Computed values

Task: estimate the DFT (r2SCAN) result for Zr2TiIr3 [Immm].
Answer: volume of the conventional unit cell (Z = 2) 206.0 Å³ and volume per atom 17.17 Å³

Task: estimate the PET-OMat-S (machine-learned potential) result for Hf3TaV2 [#99].
Answer: volume of the conventional unit cell (Z = 1) 112.5 Å³

Task: estimate the DFT (r2SCAN) result for Ga2Ni12TaV [#139].
Answer: volume of the conventional unit cell (32 atoms) 360.0 Å³ and volume per atom 11.25 Å³

Q: What does r2SCAN+SOC give for Hg3In2Y6Zn [#107]?
A: The volume of the conventional unit cell (24 atoms) is 606.3 Å³.

Task: estimate the AM05 result for AuCu4 [#87].
Answer: volume of the conventional unit cell (10 atoms) 125.3 Å³

Task: estimate the DFT (PBE) result for AsClCuGa [#9].
Answer: volume of the conventional unit cell 389.8 Å³, number of atoms in the cell 16 and volume per atom 24.36 Å³

Q: What does r2SCAN+rVV10 give for C2CoLa [#38]?
A: The volume of the conventional unit cell is 107.9 Å³ and the number of atoms in the cell is 8.

Task: estimate the DFT (PBEsol) result for CrLuO4 [#141].
Answer: volume of the conventional unit cell 299.3 Å³ and number of atoms in the cell 24

Q: What does DFT (r2SCAN) give for OsSe4 [C2/m]?
A: The volume of the conventional unit cell (Z = 2) is 220.3 Å³ and the volume per atom is 22.03 Å³.

Task: estimate the r2SCAN+rVV10 result for CdTe.
Answer: volume of the conventional unit cell (8 atoms) 277.2 Å³

Q: What does hybrid DFT (HSE06) give for FeLa3Sb [#99]?
A: The volume of the conventional unit cell is 144.4 Å³, the number of formula units Z is 1 and the volume per atom is 28.88 Å³.

Q: What does DFT (r2SCAN) give for BiInWO6 [P-31c]?
A: The volume of the conventional unit cell is 245.7 Å³ and the number of formula units Z is 2.

Task: estimate the r2SCAN+rVV10 result for C6H6BiCl4N3 [#2].
Answer: volume of the conventional unit cell (40 atoms) 581.2 Å³ and volume per atom 14.53 Å³

Task: estimate the DFT (r2SCAN) result for OPb4Sb2 [#139].
Answer: volume of the conventional unit cell (14 atoms) 399.1 Å³

Task: estimate the DFT (r2SCAN) result for Al7La3Zn2 [#166].
Answer: volume of the conventional unit cell (hexagonal axes) 743.0 Å³ and number of formula units Z 3

Q: What does r2SCAN+U+rVV10 give for CuMg9O10 [#12]?
A: The volume of the conventional unit cell is 370.0 Å³ and the number of formula units Z is 2.

Q: What does DFT (r2SCAN) give for CsK2Br3 [I4/mmm]?
A: The volume of the conventional unit cell is 493.3 Å³ and the number of atoms in the cell is 12.

Q: What does DFT (r2SCAN) give for Ba2Nb2O5 [Cmcm]?
A: The volume of the conventional unit cell (108 atoms) is 1645 Å³.

Task: estimate the r2SCAN+rVV10 result for Na2Se3Zr [#12].
Answer: volume of the conventional unit cell 564.7 Å³ and number of formula units Z 4

Task: estimate the DFT (PBEsol) result for CuInO8W2 [#15].
Answer: volume of the conventional unit cell 550.3 Å³ and number of formula units Z 4

Task: estimate the hybrid DFT (HSE06) result for Rh7Cd [Fm-3m].
Answer: volume of the conventional unit cell (32 atoms) 450.6 Å³ and volume per atom 14.08 Å³

Q: What does r2SCAN+rVV10 give for GeLiSbTe3 [#156]?
A: The volume of the conventional unit cell (Z = 1) is 165.9 Å³.

Q: What does DFT (r2SCAN) give for BeH2 [#136]?
A: The volume of the conventional unit cell is 33.72 Å³ and the number of atoms in the cell is 6.

Q: What does DFT (LDA) give for Mg5Pd [#189]?
A: The volume of the conventional unit cell (6 atoms) is 111.2 Å³.